Q: What does GFN1-xTB (tight binding) give for ordered AlAs$_{0.8}$Sb$_{0.2}$ in No. 160?
A: The cell volume V (hexagonal axes, 30 atoms) is 671.7 Å³.

Task: estimate the GGA-PBE result for Cu$_{2}$Ca$_{3}$O$_{4}$Cl$_{2}$ in No. 139.
Answer: cell volume V (Z = 2) 327.8 Å³

Task: estimate the PET-OMAD-S (machine-learned potential) result for Mg$_{4}$Na$_{2}$KCsAs$_{4}$ in No. 107.
Answer: cell volume V 640.1 Å³, number of formula units Z 2 and volume per atom 26.67 Å³

Task: estimate the GGA-PBE result for Ru5Pt in R32.
Answer: cell volume V (hexagonal axes, Z = 3) 252.0 Å³

Q: What does r²SCAN+rVV10 give for YB3O6 in I-42d?
A: The cell volume V (40 atoms) is 380.4 Å³.

Task: estimate the WC result for wurtzite InN in No. 186.
Answer: cell volume V 62.35 Å³ and number of atoms in the cell 4

Task: estimate the r²SCAN result for TiZnO$_{3}$ in No. 167.
Answer: cell volume V (hexagonal axes) 306.9 Å³ and number of atoms in the cell 30

Q: What does GGA-PBEsol give for ordered Hf$_{0.5}$Zr$_{0.5}$O$_{2}$ in No. 14?
A: The cell volume V is 150.3 Å³ and the number of atoms in the cell is 12.

Q: What does MACE-MPA-0 (machine-learned potential) give for Zr$_{3}$Si$_{3}$N$_{8}$ in No. 6?
A: The cell volume V (14 atoms) is 189.3 Å³.

Task: estimate the PET-OMat-S (machine-learned potential) result for Ga-I.
Answer: cell volume V (8 atoms) 162.1 Å³

Task: estimate the r²SCAN result for clinopyroxene CaZnGe2O6 in C2/c.
Answer: cell volume V 477.6 Å³ and number of atoms in the cell 40

Task: estimate the PET-OMAD-S (machine-learned potential) result for In$_{2}$Te$_{5}$ in No. 87.
Answer: cell volume V 464.0 Å³ and number of atoms in the cell 14

Task: estimate the GGA-PBEsol result for Zn$_{4}$YLa$_{3}$Ca$_{4}$ in No. 8 (remark: doubtful: it relaxed to a cell whose proportions differ from the given one's by over 8%).
Answer: cell volume V (24 atoms) 682.4 Å³

Q: What does BLYP give for InScS$_{2}$ in No. 160?
A: The cell volume V (hexagonal axes) is 298.4 Å³ and the number of formula units Z is 3.

Q: What does SevenNet-l3i5 (machine-learned potential) give for La4CS2 in Cmmm?
A: The cell volume V is 394.0 Å³, the number of atoms in the cell is 14 and the volume per atom is 28.14 Å³.

Q: What does r²SCAN give for Ta$_{2}$TiCa$_{2}$N$_{5}$ in No. 160?
A: The cell volume V (hexagonal axes) is 345.3 Å³ and the number of formula units Z is 3.

Task: estimate the vdW-DF3-opt2 result for Pb$_{2}$VO$_{8}$Se$_{2}$Cl in No. 4.
Answer: cell volume V 437.9 Å³ and number of atoms in the cell 28

Q: What does HSEsol give for AcP in No. 225?
A: The cell volume V (Z = 4) is 243.8 Å³.

Q: What does BLYP give for Al$_{2}$NP in No. 166?
A: The cell volume V (hexagonal axes, Z = 3) is 150.4 Å³.

Task: estimate the PET-OMAD-S (machine-learned potential) result for InF3 in R-3c.
Answer: cell volume V (hexagonal axes) 367.4 Å³ and number of atoms in the cell 24

Task: estimate the r²SCAN result for Al2AgCu in P-6m2.
Answer: cell volume V (Z = 1) 59.82 Å³

Q: What does PET-MAD-S 1.6 (machine-learned potential) give for ZnCaSi$_{3}$ in No. 107?
A: The cell volume V is 181.0 Å³ and the number of atoms in the cell is 10.

Task: estimate the GGA-PBEsol result for TaMg$_{2}$N$_{3}$ in No. 12.
Answer: cell volume V (Z = 4) 248.1 Å³

Q: What does r²SCAN+rVV10 give for Cu$_{2}$SO$_{4}$ in No. 70?
A: The cell volume V (56 atoms) is 679.3 Å³.